{"compound": "ordered Hf1.5Zr1.5Os", "space_group": "P4/mmm, No. 123", "method": "the RPA on formation and cohesion (on r2SCAN's orbitals)", "remark": "from hcp Zr", "RPA formation energy [eV per atom]": -0.32}
{"compound": "LaYIn4", "space_group": "Imm2", "method": "the RPA on formation and cohesion (on r2SCAN's orbitals)", "remark": "from fcc In", "RPA formation energy [eV per atom]": -0.54}